Simulation summary

PET-OMat-S (machine-learned potential) run on Fe-Co-Mn-Ni compound Fe₆Co₂MnNi in #107, I4mm-ordered, unlike-pair fraction 57% finished: configurational energy relative to the ordered P4mm structure containing 0% unlike pairs = 1.958 meV/atom